Computed values

| compound | symmetry | functional | remark | energy relative to the Cmm2 order [meV/atom] |
|---|---|---|---|---|
| Li3TaSe2Te2 | Cc, monoclinic | HSE06 | doubtful: it includes the strain energy of another functional's geometry | 1.688 |